Computed values

At the r²SCAN level, SrZnBiH (strontium zinc bismuth hydride) (P3m1) shows an in-plane (ab) electron effective mass of 0.053 m₀ and an electron effective mass along c of 0.42 m₀.

According to r²SCAN, ferroelectric RDP (RbH2PO4) has an electron effective mass along the b axis of 0.49 m₀, a conduction-band effective mass along a of 0.49 m₀ and an electron effective mass along c of 0.54 m₀.

At the r²SCAN level, Ba2CuTeO6 (C2/m) shows an electron effective mass along the b axis of 4.1 m₀ and a me* (2° from [001]) of 6.3 m₀.

According to r2SCAN+U, Ra2LaWO6 (radium lanthanum tungsten oxide) (R-3m) has an in-plane (ab) electron effective mass of 1.5 m₀ and an electron effective mass along c of 1.3 m₀.

According to r2SCAN+rVV10, C5H12ClN (P21/c) has an electron effective mass along the b axis of 2.3 m₀, an electron effective mass along c of 3.3 m₀ and an electron effective mass perpendicular to the bc plane of 26 m₀.

At the r²SCAN level, Li4ZnTeO6 (C2) shows an electron mass 8° off the [101] direction of 0.53 m₀, an electron effective mass along the b axis of 0.58 m₀ and an electron mass 8° off the [10−1] direction of 0.67 m₀.

At the r2SCAN+U level, Ba2V(BO3)2 (C2/m) shows an electron mass 23° off the [101] direction of 0.70 m₀, an electron effective mass along the b axis of 1.6 m₀ and an electron mass 2° off the [10−1] direction of 3.3 m₀.

At the r2SCAN+rVV10 level, Ag2HgSnSeS3 (Cm) shows an electron effective mass along the b axis of 0.068 m₀, an electron effective mass in a direction tilted 6 degrees from the a axis of 0.074 m₀ and an effective electron mass at 6° to the ab-plane normal of 0.10 m₀.

At the r2SCAN+U level, YbCrTeO6 (P-31c) shows an electron effective mass along c of 20 m₀.

At the r2SCAN+rVV10 level, Cs3Ca2I2Br5 (I4/mmm) shows an in-plane (ab) electron effective mass of 0.49 m₀ and an electron effective mass along c of 28 m₀.

At the r2SCAN+rVV10 level, C26H34N4 (P-1) shows an effective electron mass at 5° to the a* axis of 0.96 m₀ and an effective mass of electrons at an angle of 4° to the crystallographic b axis of 6.6 m₀.

According to r²SCAN, Rb2Zn3(P2O7)2 (P21) has an electron mass 4° off the [10−1] direction of 0.54 m₀ and an effective electron mass m*e (⊥ to that direction) of 0.51 m₀.

At the r²SCAN level, La6Ga11NbO28 (lanthanum gallium niobium oxide) (C2) shows an electron effective mass along c of 2.9 m₀, an electron effective mass along the b axis of 6.4 m₀ and an electron effective mass perpendicular to the bc plane of 18 m₀.

At the r2SCAN+rVV10 level, SrCaCdP2 (Cmc21) shows a conduction-band effective mass along a of 0.18 m₀, an electron effective mass along c of 0.98 m₀ and an electron effective mass along the b axis of 1.2 m₀.

At the r²SCAN level, Rb2NaHoF6 (I4/m) shows an in-plane (ab) electron effective mass of 0.51 m₀ and an electron effective mass along c of 0.52 m₀.

According to r²SCAN, RhAs2 (rhodium arsenide) (P21/c) has an electron effective mass along the b axis of 0.29 m₀, a me* (28° from [001]) of 0.31 m₀ and an effective electron mass at 28° to the a* axis of 0.98 m₀.